monoclinic AgAuTe<sub>2</sub> (C2/m) by r2SCAN meta-GGA → V/N 27.4 Å³ per atom
monoclinic PPd<sub>8</sub>Si<sub>2</sub> (201) surface (C2/m) by RPBE → RPBE molecular adsorption energy of H<sub>2</sub>O -0.18 eV
Sr8MgMn6O20 (P1) by r²SCAN+U → ΔE<sub>hull</sub> 87 meV/atom, ρ<sub>calc</sub> 5.00 g/cm^3
orthorhombic AlBa<sub>2</sub>Pd<sub>2</sub> (Fdd2) by DFT-LDA → density of electronic states g(E) within roughly 0.2 eV on either side of the Fermi level 0.681 states/eV per atom
monoclinic GeO<sub>2</sub> (C2/m) by DFT (PBEsol) → formation energy from the elements -1.75 eV atom⁻¹; vs observed: GeO2 (hexagonal, P3121): formation enthalpy -551 kJ/mol (298 K)
La2RhPt9 (Cmmm) by r2SCAN meta-GGA → DOS at E<sub>F</sub> with SOC 0.67 per eV per atom, cohesive energy E<sub>c</sub> including the spin-orbit interaction 5.71 eV atom⁻¹
monoclinic Ca<sub>2</sub>O<sub>8</sub>Zr<sub>3</sub> (C2/m) by r2SCAN meta-GGA → per-axis rms displacement of Ca atoms from equilibrium at 298 K 0.083 Å, per-axis rms displacement of Zr atoms from equilibrium at 298 K 0.071 Å, per-axis rms displacement of O atoms from equilibrium at 298 K 0.082 Å
tetragonal BaCaSr<sub>4</sub> (P4/mmm) by r2SCAN meta-GGA → η of the EFG at Ba 0.00, η of the EFG at Ca 0.00